Formula & Symmetry & Theory & Result \\
\hline
Li₃Cr₃GeO₈ & R3̄m, no. 166 & r2SCAN+U & principal EFG component Vzz at the Li site -0.046 ×10²¹ V/m²; EFG asymmetry (Li) 0.70; magnitude of CQ(Li) 0.045 MHz; highest NQR transition frequency for Li 0.024 MHz; principal EFG component Vzz at the Cr site 1.46 ×10²¹ V/m²; EFG asymmetry (Cr) 0.49 \\
VWMo & I4mm, no. 107 & r2SCAN & principal EFG component Vzz at the V site 0.08 ×10²¹ V/m²; EFG asymmetry (V) 0.00; magnitude of CQ(V) 0.099 MHz; highest NQR transition frequency for V 0.021 MHz; principal EFG component Vzz at the W site -0.69 ×10²¹ V/m²; EFG asymmetry (W) 0.00 \\
NiZr₄S₈ & C2/m, no. 12 & r2SCAN & principal EFG component Vzz at the Ni site 1.99 ×10²¹ V/m²; EFG asymmetry (Ni) 0.57; magnitude of CQ(Ni) 7.78 MHz; highest NQR transition frequency for Ni 4.10 MHz \\
La4MnSe7 & Cm & r2SCAN+rVV10 & principal EFG component Vzz at the Mn site -2.59 ×10²¹ V/m²; EFG asymmetry (Mn) 0.39; magnitude of CQ(Mn) 20.7 MHz; highest NQR transition frequency for Mn 6.02 MHz \\
Cd₂ZnAsI₃ & Pm, no. 6 & r2SCAN+rVV10 & principal EFG component Vzz at the Zn site -7.46 ×10²¹ V/m²; EFG asymmetry (Zn) 0.28; magnitude of CQ(Zn) 22.0 MHz; highest NQR transition frequency for Zn 6.51 MHz; principal EFG component Vzz at the As site 2.71 ×10²¹ V/m²; EFG asymmetry (As) 0.58 \\
Ba₂IrPdGa₆ & R3̄m, no. 166 & r2SCAN & principal EFG component Vzz at the Ba site -9.45 ×10²¹ V/m²; EFG asymmetry (Ba) 0.00; magnitude of CQ(Ba) 53.9 MHz; highest NQR transition frequency for Ba 27.0 MHz; principal EFG component Vzz at the Pd site 4.26 ×10²¹ V/m²; EFG asymmetry (Pd) 0.00 \\
Zr4InN & P2/m & r2SCAN & principal EFG component Vzz at the In site -9.57 ×10²¹ V/m²; EFG asymmetry (In) 0.82; magnitude of CQ(In) 179 MHz; highest NQR transition frequency for In 28.1 MHz; principal EFG component Vzz at the N site -1.77 ×10²¹ V/m²; EFG asymmetry (N) 0.22 \\
Cr2FeGe & Ama2 & r2SCAN & principal EFG component Vzz at the Fe site -8.10 ×10²¹ V/m²; EFG asymmetry (Fe) 0.08; principal EFG component Vzz at the Ge site -2.96 ×10²¹ V/m²; EFG asymmetry (Ge) 0.23; magnitude of CQ(Ge) 14.0 MHz; highest NQR transition frequency for Ge 2.33 MHz \\